DFT results

- In₅As₂Sb₃ in Imm2, #44: DFT (LDA) cell volume V 623.6 Å³, number of formula units Z 2
- AgAlTe2 in I-42d: PET-OMAD-S (machine-learned potential) unit cell volume (Z = 4) 480.2 Å³
- Ge₄Si in R-3m, #166: GFN1-xTB (tight binding) volume of the unit cell (hexagonal axes) 716.2 Å³, number of formula units Z 6
- In2AlGaSe6 in R3m: rev-vdW-DF2 volume of the unit cell (hexagonal axes) 776.3 Å³, number of formula units Z 3
- NaLaCu₂As₂ in P-3m1, #164: DFT-r2SCAN unit cell volume 123.3 Å³, number of atoms in the cell 6
- SrZrSe₃ in P6₃/mmc, #194: PET-OMAD-S (machine-learned potential) unit cell volume 263.2 Å³, number of atoms in the cell 10
- Ca₃Pd₆SnPb₂ in Immm, #71: DFT-PBEsol unit-cell volume (Z = 2) 459.0 Å³
- Li₂TlBi₃F₁₆ in P-4, #81: DFT-r2SCAN unit-cell volume 302.1 Å³, number of atoms in the cell 22
- Sr₂YRuO₆ in C2/m, #12: DFT-r2SCAN volume of the conventional unit cell (20 atoms) 274.9 Å³, volume per atom 13.74 Å³
- Be₂GeSiN₄ in I-4, #82: r2SCAN+rVV10 unit cell volume 139.4 Å³, number of formula units Z 2
- GeSi₄C₂ in R3m, #160: DFT-HSE06 conventional cell volume (hexagonal axes) 601.5 Å³, number of formula units Z 6
- SrMg4Ag5 in P4/mmm: PET-OMat-S (machine-learned potential) cell volume V (10 atoms) 206.2 Å³